Simulation summary

With vdW-DF2, we obtain for a neutral Rh vacancy in La3Rh2In3 in P-1 (32-atom cell, from the pure elements) (remark: doubtful: it includes the strain energy of another functional's geometry) a ΔEf of 0.96 eV.
With HSE06+D3, we obtain for PdCrSe3 in P2/m (remark: the magnetic order is undecided) a maximum local magnetic moment of 3.00 Bohr magnetons, a spontaneous magnetization of 0.36 T and an energy advantage of parallel spin alignment over the best alternative arrangement of 10 meV per magnetic atom.